Calculated properties

[rVV10] CrI3 in R-3, sheet, 2 layers: surface electron affinity (EA) = 4.7 eV
[r²SCAN+U] (100)-oriented La3VO6 surface in #36, terminated by half a layer of O over La, half a layer of O and LaVO2, from the bulk band edges: surface electron affinity (EA) = 1.5 eV
[DFT-HSE06] KCN in Pmmn, (100) surface, ending in half a plane of KCN over KCN, from the bulk band edges: surface electron affinity (EA) = 0.2 eV
[r²SCAN+D3(BJ)-ATM] (010)-oriented RbHgF2Br surface in #11, t_film = 7.3 Å: surface electron affinity (EA) = 3.4 eV
[DFT-r2SCAN] (010)-oriented Ba5Nb2O10 surface in #36, terminated by O over 2 Ba and O, from the bulk band edges: surface electron affinity (EA) = 0.5 eV
[DFT-HSE06] (311)-oriented half-Heusler LiAlSi surface, terminated by half a layer of Li over Si, from the bulk band edges: surface electron affinity (EA) = 3.9 eV
[r²SCAN+rVV10] (10-14)-oriented MgCdTeSe surface in #160, terminated by Mg over Se, from the bulk band edges: surface electron affinity (EA) = 3.8 eV
[DFT-r2SCAN] (10-10)-oriented SrGe4O9 surface in #150, terminated by GeO (out of GeO2) over O (out of GeO2) and O, from the bulk band edges: surface electron affinity (EA) = 4.3 eV
[DFT-r2SCAN] (210)-oriented Sr2NF surface in #227, terminated by Sr over Sr2N2F2, from the bulk band edges: surface electron affinity (EA) = 0.7 eV
[DFT-r2SCAN] (001)-oriented Bi2O2S surface in #58, t_film = 7.6 Å: surface electron affinity (EA) = 3.1 eV
[r²SCAN+rVV10] (01-1)-oriented As2Te3O11 surface in #2, terminated by Te3O8 over 3 O, from the bulk band edges: surface electron affinity (EA) = 3.1 eV